DFT results

With HSE06, we obtain for the complex formed by a vacant Te site and a Na dopant on a Cd site in CdTe (remark: shallow levels aren't counted) a highest stable charge of 1 e and a lowest stable charge of -1 e.
With r²SCAN, we obtain for CoFeP₄ in P2/m an elastic constant (C44) of 108 GPa, an elastic constant (C55) of 191 GPa, an elastic constant (C66) of 193 GPa, an elastic constant (C15) of -3.4 GPa, an elastic constant (C25) of -4.2 GPa and an elastic constant (C35) of -1.2 GPa.